DFT results

HfVSe4 (space group P2/m) by DFT (PBEsol) (remark: doubtful: it includes the strain energy of another functional's geometry) -> E_form -0.99 eV atom⁻¹
CeSiO4 (space group I41/amd), at 300 K by DFT (r2SCAN) -> κL along a in a single 100 nm grain 6.9 W/(m·K), b-axis κph within one 100 nm crystallite 6.9 W/(m·K), c-axis lattice thermal conductivity of a single 100 nm grain 8.2 W/(m·K)
CoNi3Ge2 (space group P4mm), +2.4% biaxial strain in the (001) plane by DFT (LDA) -> density of states N(E) averaged over approximately EF ± 0.2 eV 0.728 states/eV per atom
CN5H4Cl (space group Cc), Te substituting for Cl, 1 in 4 by DFT (PBEsol) -> cell length a 5.474 angstrom, cell parameter along the b axis 10.78 angstrom, c lattice constant 10.11 angstrom, average distance from the dopant site to its 4 nearest neighbors 2.463 angstrom, atomic volume change ΔΩ/Ω0 4.711 %
BeZnGeSiAs4 (space group I-4), (110) surface, slab: large by the study of adsorption in HSE06 (starting from r2SCAN's structures) -> E_ads of CO (HSE06) -0.61 eV
SrScAu2Ga2 (space group P-3m1) by DFT (r2SCAN) -> stiffness coefficient c11 173 GPa, stiffness coefficient c12 70.1 GPa, stiffness coefficient c13 32.1 GPa, stiffness coefficient c33 101 GPa, stiffness coefficient c44 27.0 GPa, stiffness coefficient c14 4.1 GPa
rock-salt SrO by DFT (r2SCAN) -> bulk elastic modulus 94 GPa; vs expt.: bulk modulus = 87.3 GPa (298 K, adiabatic)
Rb2Te3 (space group Pnma), Se(Te) center, site 4c at 0.01 0.25 0.7 by r2SCAN+rVV10 with HSE06 band edges -> (0/−2) level relative to the valence band maximum 1.27 eV, (0/−2) level's depth below the conduction band minimum 0.11 eV
K2SrV3F12 (space group C2/m) by r2SCAN+U shifted to the HSE06 gap -> computed absorption onset energy minus bandgap 0.01 eV, optical absorption edge at 10 μm⁻¹ (direct transitions only) 0.96 eV, α at 589 nm (direct transitions only) 0.00 per μm, theoretical maximum power conversion efficiency of a 0.5 μm thick solar cell from direct absorption 14.2 %
TiIr2 (space group C2/m) by DFT (r2SCAN) -> G 158 GPa, Young's modulus of elasticity 400 GPa, Poisson's ratio (μ) 0.27, density ρ 16.5 g/cc, K 287 GPa, AU 0.43
LiSrTlCl6 (space group P312) by HSE06+BSE -> binding energy Eb of the lowest-energy direct exciton 1.224 eV, E_opt (first bright exciton) 1.955 eV
GaRhF6 (space group R-3), p-type conduction by HSE06+SOC (remark: The holes are so heavy that they may hop rather than move in bands, which the calculation assumes) -> thermoelectric power (TEP) at 600 K with doping of 1e+18 per cubic centimetre 859 μV/K, thermoelectric power (TEP) at 600 K with doping of 1e+19 per cubic centimetre 660 μV/K, thermoelectric power (TEP) at 600 K with doping of 1e+20 per cubic centimetre 462 μV/K, thermoelectric power (TEP) at 600 K with doping of 1e+21 per cubic centimetre 260 μV/K
pyrochlore Lu2Mn2O7 by r2SCAN+U -> computed band gap Eg 1.67 eV
Ag2Zn2TeO6 (space group C2/m), at 16 GPa by MACE-MPA-0+D3(BJ) (machine-learned potential) -> volume 11.6 A^3/atom
CuPt-type In0.5Ga0.5P by DFT (r2SCAN) -> powder SHG coefficient 51.4 pm/V, maximum SHG coefficient d for parallel pump and harmonic polarizations 98.5 pm/V, Miller's ratio 0.078 pm/V
Ga2AlP3 (space group C222) by TASK -> computed minimum vertical band gap 2.501 eV
cubic GaN(100) grown on cubic CaS(100) by r2SCAN+rVV10 -> ideal work of separation 1.10 J/m^2, smallest cross-interface atomic separation 2.26 angstrom, interface dipole potential step ΔV 0.47 eV
Zr2NiAs (space group P2_1/m) by DFT (r2SCAN) -> maximum ρλ over the transport axes 41.7 ×10⁻¹⁶ Ω m²
FeCo3Pd3 (space group Imm2), at 4 GPa by DFT (PBEsol) -> density of states N(E) averaged over approximately EF ± 0.2 eV 0.827 states/eV per atom, spin polarization near the Fermi level -67.22 %, maximum site-projected spin moment 2.780 μ_B
Ca2Zn5Al3 (space group Ibam) by DFT (r2SCAN) -> Ca-3d N(EF) per eV per Ca atom 0.44, Zn-3d N(EF) per eV per Zn atom 0.011, Al-3p N(EF) per eV per Al atom 0.52
Na3GdMn3O3(AsO4)3 (space group P6_3/m) by r2SCAN+U -> electric field gradient Vzz at As -7.33 ×10²¹ V/m², EFG asymmetry parameter η at the As site 0.03, magnitude of CQ(As) 55.2 MHz, highest-frequency As NQR line 27.6 MHz
DyNiSn (space group Pnma) by DFT (r2SCAN) -> bare intraband plasma frequency ħω_p 3.51 eV, lowest unscreened intraband plasma energy over electric-field directions 3.11 eV, lowest plasmon energy 14.67 eV, solar absorptance at zero transmittance 50 %, luminous transmittance T_lum for a 10 nm thin film 33 %, energy width ΔE of the hyperbolic window 0.00 eV
NaCuZrTe3 (100) surface (space group Pnma), 7.4 Å film by DFT (r2SCAN) -> surface ionization potential 3.62 eV
BaGa2Al2 (space group P4/nmm) by DFT (r2SCAN) -> volume 22.7 A^3/atom
PdCu3, (100) slab, about 7 Å thick, with Li for the outermost Cu by SG4 -> electron work function 3.51 eV
orthorhombic LaTaO4 by DFT (r2SCAN) -> bulk elastic modulus 140 GPa
Cs2TlAg2Br7 (space group I4/mmm) by r2SCAN+rVV10 -> Tl-6s N(EF) per eV per Tl atom 0.00, Tl-6p N(EF) per eV per Tl atom 0.001, Ag-4d N(EF) per eV per Ag atom 0.29, Br-4p N(EF) per eV per Br atom 0.21
PdSnTe4 (space group P2/m) by r2SCAN+rVV10 -> electric field gradient Vzz at Pd 1.44 ×10²¹ V/m², EFG asymmetry parameter η at the Pd site 0.71, magnitude of CQ(Pd) 23.0 MHz, highest-frequency Pd NQR line 6.39 MHz, electric field gradient Vzz at Sn -4.44 ×10²¹ V/m², EFG asymmetry parameter η at the Sn site 0.67
Tl2BaS2 (space group R-3m) by r2SCAN+rVV10 -> density-of-states mass of conduction electrons 1.7 m₀, conduction band effective density of states Nc at room temperature 5.7e+19 cm^-3, energy difference between the first and second conduction bands 0.37 eV, effective hole mass 0.43 m₀, density-of-states mass md* for holes 0.41 m₀, effective density of states in the valence band at room temperature 6.6e+18 cm^-3
Zr3Ga2 on InAs(001) by r2SCAN with HSE06 band edges (remark: this method failed its lab check) -> barrier height ΦBn -0.42 eV, barrier height ΦBp 0.67 eV
Sc2Si (space group P4/nmm) by DFT (r2SCAN) -> CIELAB lightness L* 78, CIELAB red-green coordinate a* 0.00, CIELAB b* 2, metric chroma C*ab 2
CaSi on Si(001), with segregated Ga by r2SCAN with HSE06 band edges (remark: this method failed its lab check) -> barrier height ΦBn 0.58 eV, barrier height ΦBp 0.54 eV